Compound & Space group & System & Functional & Result & experiment \\
\hline
YOTeBr & P4/nmm & - & r²SCAN+rVV10 & calculated density 5.37 g/cm³; formation energy with respect to competing phases 53 meV per atom; cohesive energy 5.19 eV/atom; total DOS at the Fermi energy 0.10 per eV per atom & - \\
LaBi & Fm-3m & - & DFT-PBEsol & calculated density 8.20 g/cm³; total DOS at the Fermi energy 0.14 per eV per atom & - \\
Co2ZrIn & Fm-3m & - & DFT-r2SCAN & calculated density 8.61 g/cm³; formation energy with respect to competing phases -35 meV per atom; cohesive energy 4.69 eV/atom; total DOS at the Fermi energy 0.28 per eV per atom & - \\
K2CoFeTe3 & Cm & - & DFT-r2SCAN & calculated density 4.44 g/cm³; formation energy with respect to competing phases 106 meV per atom; cohesive energy 3.13 eV/atom & - \\
orthorhombic Rh$_{2}$InSn$_{3}$ & #65 & - & DFT-r2SCAN & calculated density 9.50 g/cm³; formation energy with respect to competing phases 37 meV per atom; cohesive energy 4.22 eV/atom; total DOS at the Fermi energy 0.35 per eV per atom & - \\
tetragonal Hg$_{2}$SnS$_{4}$ & #82 & - & DFT-r2SCAN & calculated density 5.95 g/cm³; formation energy with respect to competing phases 43 meV per atom; cohesive energy 2.59 eV/atom & - \\
Tc & Im-3m & - & DFT-r2SCAN & calculated density 11.30 g/cm³; cohesive energy 6.03 eV/atom; total DOS at the Fermi energy 1.326 per eV per atom & Tc (hexagonal, P63/mmc): density 11.49 g/cm³, cohesive energy 6.85 eV per atom \\
tetragonal Rb$_{2}$MgNiBr$_{6}$ & #123 & - & r²SCAN+rVV10 & calculated density 4.33 g/cm³; formation energy with respect to competing phases 44 meV per atom; cohesive energy 3.22 eV/atom & - \\
rhombohedral Nb$_{4}$C$_{3}$S & #166 & - & DFT-r2SCAN & calculated density 7.29 g/cm³; cohesive energy 7.19 eV/atom; total DOS at the Fermi energy 0.309 per eV per atom & - \\
tetragonal Ba$_{2}$ZrSe$_{4}$ & #139 & - & r²SCAN+rVV10 & calculated density 5.18 g/cm³; formation energy with respect to competing phases 47 meV per atom; cohesive energy 5.08 eV/atom & - \\
trigonal Ru$_{8}$H$_{3}$ & #164 & NM calculation & DFT-PBE & calculated density 11.55 g/cm³; cohesive energy 5.46 eV/atom; total DOS at the Fermi energy 0.69 per eV per atom & - \\
tetragonal MnUNSe & #129 & - & r²SCAN+rVV10 & calculated density 9.63 g/cm³; cohesive energy 5.48 eV/atom & - \\
Rh3InPbS2 & R-3m & - & DFT-r2SCAN & calculated density 8.96 g/cm³; cohesive energy 4.50 eV/atom; total DOS at the Fermi energy 0.025 per eV per atom & - \\
NiAs-type MoN & #194 & - & DFT-r2SCAN & calculated density 9.17 g/cm³; cohesive energy 5.69 eV/atom; total DOS at the Fermi energy 0.45 per eV per atom & MoN (hexagonal): density 9.18 g/cm³ (theoretical (full) density) \\
cubic Mn$_{3}$Rh$_{4}$As & #229 & - & DFT-r2SCAN & calculated density 9.67 g/cm³; formation energy with respect to competing phases 25 meV per atom; cohesive energy 4.76 eV/atom; total DOS at the Fermi energy 0.28 per eV per atom & - \\
cubic BaRh$_{4}$As$_{12}$ & #204 & - & DFT-r2SCAN & calculated density 7.49 g/cm³; cohesive energy 4.00 eV/atom; total DOS at the Fermi energy 0.445 per eV per atom & - \\
monoclinic Li$_{4}$Re$_{4}$O$_{7}$SeF$_{16}$ & #6 & - & r²SCAN+rVV10 & calculated density 5.15 g/cm³; formation energy with respect to competing phases 28 meV per atom; cohesive energy 4.67 eV/atom & - \\
RbRuHgAs & P4/nmm & - & DFT-PBEsol & calculated density 7.41 g/cm³; total DOS at the Fermi energy 0.54 per eV per atom & - \\
cubic Mg$_{3}$Au$_{2}$In$_{3}$ & #224 & - & DFT-r2SCAN & calculated density 8.17 g/cm³; cohesive energy 2.61 eV/atom; total DOS at the Fermi energy 0.31 per eV per atom & - \\
RbNbBrCl5 & P1 & - & r²SCAN+rVV10 & calculated density 3.27 g/cm³; formation energy with respect to competing phases 11 meV per atom; cohesive energy 3.68 eV/atom & - \\
rhombohedral KLaHf$_{2}$O$_{6}$ & #155 & - & DFT-r2SCAN & calculated density 7.65 g/cm³; formation energy with respect to competing phases 4 meV per atom; cohesive energy 6.97 eV/atom & - \\
cubic ReBe$_{16}$B$_{6}$ & #227 & - & DFT-PBEsol & calculated density 3.82 g/cm³; total DOS at the Fermi energy 0.20 per eV per atom & - \\
α-FeSO$_{4}$ & - & - & DFT-r2SCAN & calculated density 3.65 g/cm³; cohesive energy 4.63 eV/atom & density 3.65 g/cm³ (α, CrVO4 type, powder, X-ray density) \\
tetragonal ZrCu & #129 & - & DFT-PBEsol & calculated density 7.631 g/cm³; mean distance to the closest neighbouring atom 2.682 angstrom; a-axis lattice constant 3.256 angstrom; lattice constant c 6.355 angstrom; average distance from the Zr site to its 14 nearest neighbors 3.056 angstrom & ZrCu (amorphous): density 7.3 g/cm³ (metallic glass) \\